DFT results

CdBrCl [Cm] was studied in r2SCAN+D4, where its volume of the conventional unit cell (18 atoms) equals 493.1 Å³. S$_8$Ta$_2$TiW [P2/m] was studied in r2SCAN+D3(BJ)-ATM, where its volume of the unit cell (Z = 1) equals 229.5 Å³. Within EAM (force field), Co$_2$Fe$_3$Pt [P$\bar{3}$m1] is found to have a unit-cell volume (6 atoms) of 68.82 Å³. D019 GaTi$_3$ [P6$_3$/mmc] was studied in r²SCAN, where its cell volume V equals 129.3 Å³ and its number of atoms in the cell equals 8.